r²SCAN+U gives Ba2MnTiO6 [Fm-3m] a titanium electric field gradient (EFG) asymmetry parameter of 0.00, a magnitude of e²qQ/h at the Ti site of 0.054 MHz, a position of the highest-frequency peak in the titanium NQR spectrum of 0.012 MHz, an EFG tensor eigenvalue V_zz for O of 8.90 ×10²¹ V/m², an oxygen electric field gradient (EFG) asymmetry parameter of 0.00 and a magnitude of e²qQ/h at the O site of 5.51 MHz.

r²SCAN gives hexagonal Sc2RuGa3 [P6_3/mmc, hexagonal] a scandium electric field gradient (EFG) asymmetry parameter of 0.00, a ruthenium electric field gradient (EFG) asymmetry parameter of 0.00, an EFG tensor eigenvalue V_zz for Ga of -8.51 ×10²¹ V/m², a magnitude of e²qQ/h at the Ga site of 35.2 MHz and a position of the highest-frequency peak in the gallium NQR spectrum of 17.6 MHz.

r²SCAN+rVV10 predicts that orthorhombic PbSe3 [Pnma, orthorhombic] has a lead electric field gradient (EFG) asymmetry parameter of 0.93.

r²SCAN predicts that tetragonal Au4SiP8 [I4_1/a, tetragonal] has a silicon electric field gradient (EFG) asymmetry parameter of 0.00.

r²SCAN gives tetragonal CrPt2Cu [I4/mmm, tetragonal] a chromium electric field gradient (EFG) asymmetry parameter of 0.99, a magnitude of e²qQ/h at the Cr site of 4.03 MHz, a position of the highest-frequency peak in the chromium NQR spectrum of 2.32 MHz, an EFG tensor eigenvalue V_zz for Cu of -2.12 ×10²¹ V/m² and a copper electric field gradient (EFG) asymmetry parameter of 0.08.

r²SCAN gives tetragonal ScTiCu4Zn2 [P4/mmm, tetragonal] a copper electric field gradient (EFG) asymmetry parameter of 0.91, a magnitude of e²qQ/h at the Cu site of 2.55 MHz and a position of the highest-frequency peak in the copper NQR spectrum of 1.44 MHz.

r²SCAN gives tetragonal Y2MgZn [P4/mmm, tetragonal] a zinc electric field gradient (EFG) asymmetry parameter of 0.00, a magnitude of e²qQ/h at the Zn site of 1.00 MHz and a position of the highest-frequency peak in the zinc NQR spectrum of 0.300 MHz.

r²SCAN predicts that cubic SrGd2O4 [Fd-3m, cubic] has an oxygen electric field gradient (EFG) asymmetry parameter of 0.01, a magnitude of e²qQ/h at the O site of 0.686 MHz and a position of the highest-frequency peak in the oxygen NQR spectrum of 0.206 MHz.

r²SCAN gives cubic BaNi3As3 [Pm-3n, cubic] an arsenic electric field gradient (EFG) asymmetry parameter of 0.00, a magnitude of e²qQ/h at the As site of 27.3 MHz and a position of the highest-frequency peak in the arsenic NQR spectrum of 13.7 MHz.